Computed values

NiPdSi2 (Pmc21) was studied in DFT (r2SCAN), where its conventional cell volume equals 106.6 Å³ and its number of atoms in the cell equals 8.
KScTe2 (I41/amd) was studied in DFT (r2SCAN), where its unit cell volume equals 518.2 Å³, its number of atoms in the cell equals 16 and its volume per atom equals 32.39 Å³.
La3Co4Si2B2Br (Amm2) was studied in DFT (r2SCAN), where its unit cell volume (24 atoms) equals 425.8 Å³ and its volume per atom equals 17.74 Å³.
Within DFT-PBEsol, La3SeO3 (R-3) is found to have a unit cell volume (hexagonal axes) of 892.1 Å³ and a number of atoms in the cell of 42.
Within DFT (LDA), MgZnSSe (Pm) is found to have a cell volume (8 atoms) of 173.4 Å³.
HfZrTa2N4 (R3m) was studied in DFT-PBEsol, where its cell volume V (hexagonal axes) equals 264.1 Å³ and its number of atoms in the cell equals 24.
ZrWO5 (Pm) was studied in CHGNet 0.3.0 (machine-learned potential), where its cell volume (7 atoms) equals 100.1 Å³.
Within DFT (r2SCAN), Ag4Ti2SeSTe4 (Cm) is found to have a unit cell volume of 686.2 Å³ and a number of formula units Z of 2.
Within PET-MAD-S 1.6 (machine-learned potential), K2TaBr6 (Fm-3m) is found to have a unit cell volume (36 atoms) of 1143 Å³.
Within BLYP, K3GdF6 (P21/c) is found to have a conventional cell volume of 408.6 Å³, a number of formula units Z of 2 and a volume per atom of 20.43 Å³.
Within DFT (r2SCAN), ilmenite-type TiSnO3 (R-3) is found to have a cell volume V (hexagonal axes) of 482.7 Å³ and a number of atoms in the cell of 30.
Within HSEsol, KY(TeO3)2 (Pnma) is found to have a cell volume V (Z = 4) of 683.2 Å³.
Within r2SCAN+rVV10, FeOI (Pmmn) is found to have a cell volume of 122.2 Å³, a number of formula units Z of 2 and a volume per atom of 20.36 Å³.
Within CHGNet 0.3.0 (machine-learned potential), TiS2 (titanium(IV) sulfide) (P42/mnm) is found to have a unit-cell volume of 116.7 Å³, a number of atoms in the cell of 6 and a volume per atom of 19.45 Å³.
Within MACE-MPA-0+D3(BJ) (machine-learned potential), bromellite (beryllia) is found to have a cell volume of 27.56 Å³, a number of formula units Z of 2 and a volume per atom of 6.891 Å³.
Re3CO (P-3m1) was studied in DFT (r2SCAN), where its conventional cell volume equals 119.4 Å³ and its number of formula units Z equals 2.